Formula, Space group, Theory, Result
tetragonal SiS2, I-42d, DFT-r2SCAN, unit-cell volume (Z = 4) 268.2 Å³; volume per atom 22.35 Å³
rhombohedral lithium copper antimonide (LiCuSb), "R-3m, #166", DFT-r2SCAN, "volume of the conventional unit cell (hexagonal axes, Z = 6) 327.6 Å³"
monoclinic silver nitrate (AgNO3), "C2/c, #15", r2SCAN+rVV10, cell volume 238.0 Å³; number of atoms in the cell 20
orthorhombic LaSeCl, "Pnma, #62", r2SCAN+rVV10, unit cell volume (Z = 4) 301.0 Å³; volume per atom 25.08 Å³